Calculated properties

Formula; Symmetry; Functional; Formation energy [eV/atom]
barium iron oxide (Ba2Fe2O5); Imma; r2SCAN; -2.32
BN9; R3; r2SCAN+D4; 0.41